Co2NiCu3Sn6 (space group R-3) by r2SCAN+SOC -> D(E) averaged from about 0.4 eV below to about 0.4 eV above E_F 0.532 states/eV per atom
Mn(OH)Br (space group C2/m, no. 12) by r2SCAN+SOC -> magneto-crystalline anisotropy energy density K_MCA 0.058 MJ/m³, MAE 0.022 meV per magnetic atom
Ag2HgSnTe2Se2 (space group Fmm2, no. 42), p-type carriers by r2SCAN+SOC (remark: The undoped crystal's own electrons and holes change the coefficient by 10 μV/K or more up to 10¹⁹ per cm³ at 300 K, up to 10²⁰ at 600 K and up to 10²⁰ at 900 K, and the second set's often at heavier doping and lower temperature too. Those values, of which some even have their sign reversed, hang on the overlap, and on giving electrons and holes the same relaxation time. r2SCAN can close a real gap. HSE06 gives these bands a gap of 0.12 eV) -> Seebeck coefficient at 300 K and a carrier concentration of 1e+18 cm⁻³ -12 uV/K, Seebeck coefficient at 300 K and a carrier concentration of 1e+19 cm⁻³ 97 uV/K, Seebeck coefficient at 300 K and a carrier concentration of 1e+20 cm⁻³ 103 uV/K, Seebeck coefficient at 300 K and a carrier concentration of 1e+21 cm⁻³ 55 uV/K
ScGaAl2O6 (10-10) (space group P-3m1, no. 164), slab thickness = 5.4 Å by HSE -> surface ionization potential (IP) 7.44 eV
ZrCuZn2 (space group F-43m, no. 216) by r²SCAN -> Zr 4d PDOS at E_F (states/eV/Zr atom) 0.78, Cu 3d PDOS at E_F (states/eV/Cu atom) 0.096, Zn 3d PDOS at E_F (states/eV/Zn atom) 0.010
V4Cr2C3As3 (space group C2/c, no. 15) by r²SCAN -> maximum local spin magnetic moment μ_spin within a sphere 1.78 Bohr magnetons, total energy of the lowest non-AM ordering minus that of the lowest AM ordering -137 meV per magnetic atom
Zn3Mo2O9 (space group P2_1/m, no. 11) by HSE -> high-frequency dielectric constant 3.25, refraction index 1.80, optical anisotropy Δn 0.039, below-bandgap Fresnel reflectance 0.082, electronic dipole polarizability 20.9 Å³ per formula unit
SrCdF4 (space group I41/a) by r²SCAN -> in-plane electron effective mass m*_ab 0.54 m_e, m_e*[001] 0.52 m_e
Li3FeAl2O6 (space group C2/m, no. 12) by r2SCAN+U -> energy above hull (E_hull) 22 meV atom⁻¹, density 3.73 g/cm3
Sr3Sn2O7 (100)/PbZrO3 (001) interface by r2SCAN+rVV10 with HSE06 band edges -> hole barrier from Sr3Sn2O7 into PbZrO3 -0.82 eV, electron barrier from PbZrO3 into Sr3Sn2O7 -0.22 eV
La3Pd2Au9 (space group Immm, no. 71) by r²SCAN -> density of states at the Fermi level 0.33 per eV per atom
Sr3Cu4Zn2 (space group C2/m, no. 12) by r²SCAN -> volume 23.1 A^3/atom
HfNbCGe (space group P-3m1), +1.2% biaxial strain in the (11-20) plane by r²SCAN -> out-of-plane strain normal to (11-20) -0.990 %
Y3BO6 (space group Cmc21) by r²SCAN -> 4d-projected electron count per Y site in the occupied bands 1.2, centre of gravity of the occupied Y 4d states with respect to the top of the valence band -2.61 eV, 2p-projected electron count per B site in the occupied bands 1.0, centre of gravity of the occupied B 2p states with respect to the top of the valence band -4.54 eV, 2p-projected electron count per O site in the occupied bands 4.9, centre of gravity of the occupied O 2p states with respect to the top of the valence band -2.18 eV
Ti2Mo2CN3 (space group Imm2) by PET-OMat-S (machine-learned potential) -> volume 10.0 A^3/atom
Na2LiAlSb2 (space group Ibam, no. 72) by r2SCAN+rVV10 shifted to the HSE06 gap -> calculated blueshift of the absorption onset from the bandgap 0.83 eV, energy at which direct absorption first reaches 10 per micrometre 2.40 eV, direct absorption coefficient at 589 nm 2.0 per μm, photovoltaic efficiency limit of a 0.5 μm film from direct optical transitions 13.7 %